DFT results

r2SCAN+rVV10 predicts that orthorhombic Mg(NH3)2Br2 (#62) has a cell volume per atom of 12 A^3/atom.

r2SCAN predicts that VAg (P4/nmm) (on the lattice of TiAg) (remark: doubtful) has a mean Fermi speed of 3.477 10⁵ m/s.

r2SCAN+rVV10 predicts that amorphous Ge49Se51 (remark: a learned potential made the glass; its conductivities tend to be high) has a minimum thermal conductivity at 300 K (Cahill-Pohl model) of 0.36 W/(m·K), a Cahill-Pohl minimum thermal conductivity at high temperature of 0.37 W/(m·K), a longitudinal speed of sound of 2.79 km s⁻¹ and a shear wave velocity of 1.56 km s⁻¹.

r2SCAN predicts that rhombohedral Hf2Al4C5 (0001) (#166) (terminated by Al over C) has a specific surface energy of 1.2 J m⁻².